First-principles data

CsCl-type BePd by DFT-PBEsol → volume of the unit cell (Z = 1) 21.89 Å³
intermetallic Co2Ni3Cu (P-3m1) by DFT-r2SCAN → conventional cell volume 129.0 Å³, number of atoms in the cell 12
Sr2CaSe3 (P-3m1) by DFT-PBEsol → unit cell volume (Z = 1) 169.2 Å³
intermetallic Ni7PtSn8 (P-3m1) by CHGNet 0.3.0 (machine-learned potential) → cell volume V (16 atoms) 286.9 Å³
hafnium nitride iodide (Cmcm) by r2SCAN+D4 → unit-cell volume (Z = 4) 305.3 Å³
rhombohedral lanthanum aluminum oxide by DFT-r2SCAN → unit cell volume (hexagonal axes, 30 atoms) 327.3 Å³, volume per atom 10.91 Å³
Cd3Zn3SeTe5 (P2/m) by DFT-PBEsol → conventional cell volume (Z = 1) 288.4 Å³
indium(III) fluoride (R-3c) by DFT-r2SCAN → cell volume (hexagonal axes) 350.4 Å³, number of atoms in the cell 24